Computed values

formula & space group & functional & result \\
\hline
Li4ZrTiO6 & C2 & DFT-r2SCAN & mean Bader effective charge QB of Li 0.90 e; mean Bader effective charge QB of Zr 2.59 e; mean Bader effective charge QB of Ti 2.29 e; mean Bader effective charge QB of O -1.42 e \\
C2H12Fe2N2O10P2 & P21/c & r2SCAN+U+rVV10 & mean Bader effective charge QB of N -1.18 e; mean Bader effective charge QB of H 0.39 e; mean Bader effective charge QB of Fe 2.01 e; mean Bader effective charge QB of C 0.31 e; mean Bader effective charge QB of P 3.87 e; mean Bader effective charge QB of O -1.46 e \\
K3Cu3Ta2S8 & C2/c & r2SCAN+rVV10 & mean Bader effective charge QB of K 0.85 e; mean Bader effective charge QB of Cu 0.46 e; mean Bader effective charge QB of Ta 1.95 e; mean Bader effective charge QB of S -0.98 e \\
Mg2AgAl & Cmcm & DFT-r2SCAN & mean Bader effective charge QB of Mg 1.50 e; mean Bader effective charge QB of Ag -2.59 e; mean Bader effective charge QB of Al -0.42 e \\